Calculated properties

| Crystal | Symmetry | Theory | Result | measured |
|---|---|---|---|---|
| (NH₄)₂FeCl₅·H₂O | Pnma, #62 | r2SCAN+U+rVV10 | energy above the convex hull 0.0 meV/atom; calculated density 2.10 g/cc | density 1.99 g/cm³ (298 K) |
| Y₂OSe₂ | Ibam, #72 | r²SCAN | energy above the convex hull 58 meV/atom; crystal binding energy relative to isolated atoms 5.98 eV atom⁻¹; calculated density 5.48 g/cc | - |
| AuAlS₂ | R3̄m, #166 | r²SCAN | energy above the convex hull 0.0 meV/atom; crystal binding energy relative to isolated atoms 4.09 eV atom⁻¹; calculated density 6.17 g/cc; formation energy with SOC -0.847 eV atom⁻¹ | - |
| CmBN₂ | R3̄c, #167 | r²SCAN | energy above the convex hull 0.0 meV/atom; crystal binding energy relative to isolated atoms 6.37 eV atom⁻¹; calculated density 9.96 g/cc; total magnetic moment 0.00 μB per formula unit; formation energy with SOC -1.468 eV atom⁻¹ | - |